First-principles data

With DFT-PBEsol, we obtain for tetragonal RuNbSi (No. 107) (remark: without LO-TO splitting) a highest optical phonon frequency at Γ of 379 cm-1.

Calculations on tetragonal Ag₃H₂F (No. 139) with vdW-DF (remark: without LO-TO splitting) yield a highest optical phonon frequency at Γ of 1503 cm-1.

Calculations on tetragonal NiCo₂Fe (No. 99) with PET-OMat-S (machine-learned potential) (remark: without LO-TO splitting) yield a highest optical phonon frequency at Γ of 275 cm-1.

Calculations on rhombohedral ordered Ba₃As₀.₅P₁.₅ (No. 146) with r2SCAN+rVV10 (remark: without LO-TO splitting) yield a highest optical phonon frequency at Γ of 211 cm-1.